[MACE-MPA-0 (machine-learned potential)] tetragonal calcium disilicide: energy per atom referenced to the R-3m structure = 41.37 meV atom⁻¹